Calculated properties

r2SCAN meta-GGA run on Mg₄Pd₂Sn₃ (space group C2/m, No. 12) finished: imaginary dielectric function ε2 (interband only) at 3 eV = 14, imaginary dielectric function ε2 (interband only) at 5 eV = 5.1
r2SCAN meta-GGA run on Sc₃Zn₂Si₃ (space group Cmcm, No. 63) finished: N(EF) = 0.49 per eV per atom
r2SCAN meta-GGA run on Mn₂TiSe₄ (space group Cm, No. 8) (remark: may be too low, without LO-TO splitting) finished: phonon cut-off frequency ν_max = 289 cm^-1
r2SCAN meta-GGA run on Ni5Ga2Ge (space group I4/mmm) finished: zz component of the Ga electric-field-gradient tensor in its principal axis system = -4.52 ×10²¹ V/m², quadrupole asymmetry parameter for gallium = 0.00, size of the Ga NMR quadrupolar coupling CQ = 18.7 MHz, highest Ga NQR frequency = 9.34 MHz, zz component of the Ge electric-field-gradient tensor in its principal axis system = 0.33 ×10²¹ V/m², quadrupole asymmetry parameter for germanium = 0.00
HSE06 hybrid DFT run on Zn2SiTe4 (space group I-42m) finished: calculated smallest direct gap = 2.436 eV
r2SCAN meta-GGA run on Y2Ir3Ga9 (space group Cmcm) finished: V/N = 16.5 A^3/atom
r2SCAN meta-GGA run on Rb₃Ac₃ZrO₈ (space group R-3m, No. 166) finished: formation energy from the elements = -2.93 eV per atom
r2SCAN meta-GGA run on Na₄HoSc₃Se₈ (space group R-3m, No. 166) finished: V/N = 23.6 A^3/atom
r²SCAN+rVV10 run on BaMg₂BiSb (space group P3m1, No. 156), 300 K finished: median heat-carrier MFP = 45 nm, median phonon group velocity (heat-carrying modes) = 1.6 km s⁻¹, median lifetime of the phonons responsible for heat conduction = 28 ps
r2SCAN meta-GGA run on La2MnIr3 (space group R-3m), (01-12) surface, ending in MnIr over La and, on the other side, ending in La over 2 Ir finished: average surface energy = 1.39 J/m2, mean surface stress (fxx + fyy)/2 (tension positive) = 1.9 N/m
r2SCAN meta-GGA run on Ca2MgPd4Sn3 (space group P-4m2) finished: unscreened plasma frequency = 4.88 eV, vF,rms = 6.29 ×10⁵ m/s, ρ0λ product = 13.5 ×10⁻¹⁶ Ω m², minimum plasma frequency = 4.11 eV, largest principal plasma frequency = 5.22 eV, resistivity × MFP along the best axis = 11.4 ×10⁻¹⁶ Ω m²
r²SCAN+rVV10 run on InGaAlSb3 (space group Imm2), at 300 K finished: median heat-carrier MFP = 220 nm, median phonon group velocity (heat-carrying modes) = 2.0 km s⁻¹, median lifetime of the phonons responsible for heat conduction = 120 ps